DFT results

r²SCAN predicts that HfFeRhIn [F-43m] has a nearest-neighbour Fe–In distance of 2.77 Å and a nearest-neighbour Hf–Fe distance of 2.77 Å.
r²SCAN predicts that Ce2LaS6Y3 [C2/m] has a nearest-neighbour Y–S distance of 2.76 Å, a nearest-neighbour Ce–S distance of 2.90 Å and a nearest-neighbour La–S distance of 2.92 Å.
r²SCAN predicts that barium aluminosilicate (BaAl2Si2O8) [P21/c] has a nearest-neighbour Si–O distance of 1.61 Å, a nearest-neighbour Al–O distance of 1.72 Å and a nearest-neighbour Ba–O distance of 2.74 Å.
r²SCAN+rVV10 predicts that Y2In3UTe6 [C2/m] has a nearest-neighbour Y–Te distance of 3.09 Å, a nearest-neighbour U–Te distance of 3.15 Å and a nearest-neighbour In–Te distance of 3.35 Å.